Calculated properties

V3GaC (Cmcm) by DFT (r2SCAN) => ρλ figure of merit along the worst transport axis 28.3 ×10⁻¹⁶ Ω m²
ordered SrPt3Sb0.5As0.5 (Pmmn) by DFT (r2SCAN) => ρλ figure of merit along the worst transport axis 23.8 ×10⁻¹⁶ Ω m²
YRhCu (P-6m2) by DFT (r2SCAN) => ρλ figure of merit along the worst transport axis 19.2 ×10⁻¹⁶ Ω m²
ZrOsSi (Pnma) by DFT (r2SCAN) => ρλ figure of merit along the worst transport axis 155 ×10⁻¹⁶ Ω m²
K2CoBr2Cl4 (C2/m) by r2SCAN+U+rVV10 => ρλ figure of merit along the worst transport axis 103 ×10⁻¹⁶ Ω m², spin polarization of the current 94 %
Ta6NbW (Cmmm) by DFT (r2SCAN) => ρλ figure of merit along the worst transport axis 6.62 ×10⁻¹⁶ Ω m²
Y2ScAgC (P4/mmm) by DFT (r2SCAN) => ρλ figure of merit along the worst transport axis 27.0 ×10⁻¹⁶ Ω m², spin polarization of the current -17 %
V2Zn2Ga (Cmcm) by DFT (r2SCAN) => ρλ figure of merit along the worst transport axis 55.4 ×10⁻¹⁶ Ω m²
Mn4RhPd3 (Pmmm) by DFT (r2SCAN) => ρλ figure of merit along the worst transport axis 25.1 ×10⁻¹⁶ Ω m²
CrRuRh2 (I4/mmm) by DFT (r2SCAN) => ρλ figure of merit along the worst transport axis 16.0 ×10⁻¹⁶ Ω m²
BaAu4Si (Cmcm) by DFT (r2SCAN) => ρλ figure of merit along the worst transport axis 34.0 ×10⁻¹⁶ Ω m²
Ti4InSbN2 (P-6m2) by DFT (r2SCAN) => ρλ figure of merit along the worst transport axis 35.1 ×10⁻¹⁶ Ω m²
SrAgSi2 (Cmcm) by DFT (r2SCAN) => ρλ figure of merit along the worst transport axis 38.3 ×10⁻¹⁶ Ω m²
Ca2InBi3 (C2/c) by r2SCAN+rVV10 => ρλ figure of merit along the worst transport axis 42.8 ×10⁻¹⁶ Ω m²
Sc3PdSn3 (C2/m) by DFT (r2SCAN) => ρλ figure of merit along the worst transport axis 35.3 ×10⁻¹⁶ Ω m²
Ca2PdGa (P21/m) by DFT (r2SCAN) => ρλ figure of merit along the worst transport axis 57.5 ×10⁻¹⁶ Ω m², spin polarization of the current -18 %
LaY2Zr (R3m) by DFT (r2SCAN) => ρλ figure of merit along the worst transport axis 51.8 ×10⁻¹⁶ Ω m², spin polarization of the current 12 %
Y3Mg2Pd2CuAl (Amm2) by DFT (r2SCAN) => ρλ figure of merit along the worst transport axis 29.8 ×10⁻¹⁶ Ω m²
SrAu3 (Pmmm) by DFT (r2SCAN) => ρλ figure of merit along the worst transport axis 38.5 ×10⁻¹⁶ Ω m²
ordered LaIn0.5Al0.5 (Imm2) by DFT (r2SCAN) => ρλ figure of merit along the worst transport axis 23.9 ×10⁻¹⁶ Ω m²
V3NiPt4 (Pmmm) by DFT (r2SCAN) => ρλ figure of merit along the worst transport axis 20.3 ×10⁻¹⁶ Ω m²
ScTa4B6 (Cmmm) by DFT (r2SCAN) => ρλ figure of merit along the worst transport axis 34.8 ×10⁻¹⁶ Ω m²
Cr2IrTe6 (C2/m) by r2SCAN+rVV10 => ρλ figure of merit along the worst transport axis 71.0 ×10⁻¹⁶ Ω m²
YbCmSe3 (Cmcm) by r2SCAN+rVV10 => ρλ figure of merit along the worst transport axis 143 ×10⁻¹⁶ Ω m², spin polarization of the current -12 %
Sc5Co4Zn (P4/mmm) by DFT (r2SCAN) => ρλ figure of merit along the worst transport axis 134 ×10⁻¹⁶ Ω m²
Ti6ZnC (R-3) by DFT (r2SCAN) => ρλ figure of merit along the worst transport axis 20.6 ×10⁻¹⁶ Ω m², spin polarization of the current 13 %
LaCo2Al9 (P6/mmm) by DFT (r2SCAN) => ρλ figure of merit along the worst transport axis 47.4 ×10⁻¹⁶ Ω m²
Mg3Ir5Si2 (P4/mbm) by DFT (r2SCAN) => ρλ figure of merit along the worst transport axis 35.7 ×10⁻¹⁶ Ω m²
MgPd2Al2 (P4/mbm) by DFT (r2SCAN) => ρλ figure of merit along the worst transport axis 19.0 ×10⁻¹⁶ Ω m²
La2Pd4Ge3As (P4mm) by DFT (r2SCAN) => ρλ figure of merit along the worst transport axis 17.2 ×10⁻¹⁶ Ω m²
LaCu4P3 (P4/mmm) by DFT (r2SCAN) => ρλ figure of merit along the worst transport axis 16.5 ×10⁻¹⁶ Ω m²
Pt2AlSn (P21/m) by DFT (r2SCAN) => ρλ figure of merit along the worst transport axis 18.8 ×10⁻¹⁶ Ω m²